MS-PBEl gives IrCuGa<sub>4</sub> (I422) an atomic volume of 15.3 Å³/atom. r²SCAN gives ordered TaNi<sub>2</sub>Al<sub>1.5</sub>Ga<sub>1.5</sub> (I4/mmm) a lowest q = 0 optical phonon frequency ν<sub>opt</sub> (minus sign if imaginary) of 97.14 cm^-1. r²SCAN predicts that GdCuOSe (P4/nmm) has a 1D u<sub>rms</sub>(Gd) at 298 K of 0.079 Å, a 1D u<sub>rms</sub>(Cu) at 298 K of 0.146 Å, a 1D u<sub>rms</sub>(O) at 298 K of 0.082 Å and a 1D u<sub>rms</sub>(Se) at 298 K of 0.100 Å. r²SCAN with spin–orbit coupling gives Sc2MnSi3 (P63/mmc) an orbital moment per Sc atom (M ∥ c) of -0.001 μB and an orbital moment of Sc for a-axis magnetisation of -0.003 μB. r²SCAN+rVV10 predicts that I4/mmm Pt<sub>2</sub>Si (100) on top of C2/c Lu<sub>2</sub>SiO<sub>5</sub> (11-1) has a d<sub>min</sub> (film–substrate) of 1.69 Å and an interfacial dipole energy of 1.38 eV. r²SCAN gives Pt2Si on GaN(10-10) a specific interface energy γ<sub>i</sub> of 1.20 J m⁻². r²SCAN+U predicts that Fr<sub>2</sub>AgNiF<sub>6</sub> (I4/mmm) has a m<sub>e</sub>* of 1.30 m₀. r²SCAN gives Zr<sub>2</sub>Rh<sub>2</sub>Sn (P4/mbm) a L* of 78, a colour parameter a* of 0.00, a b* coordinate in CIELAB colour space of 3 and a C* of 3.